Calculated properties

| Formula | Space group | Theory | Second-order elastic constant C11 [GPa] | Second-order elastic constant C12 [GPa] | Second-order elastic constant C13 [GPa] | Second-order elastic constant C33 [GPa] | Second-order elastic constant C44 [GPa] | Second-order elastic constant C66 [GPa] |
|---|---|---|---|---|---|---|---|---|
| BaGaPd2Sn | P4/nmm | r²SCAN | 118 | 47.5 | 61.8 | 105 | 29.5 | 16.5 |